DFT results

* VN (100) [Fm-3m]/Ge2Sb2Te5 (0001) [P-3m1] interface: r²SCAN+rVV10 (remark: this method failed a lab check: work of separation) work of separation per unit area 0.507 J m⁻²
* Y3BiMgSe3 (Pm-3m, no. 221): r²SCAN+rVV10 elastic shear modulus 35 GPa, elastic modulus 89 GPa
* Y4RhSn8 (Pmm2): DFT-r2SCAN worst-axis resistivity scaling figure of merit ρ0 × λ 49.0 ×10⁻¹⁶ Ω m²
* Ba8Sr2Ca (C2/m, no. 12): DFT-r2SCAN mean net atomic charge of Ba from Bader analysis 0.21 e, mean net atomic charge of Sr from Bader analysis -0.31 e, mean net atomic charge of Ca from Bader analysis -1.05 e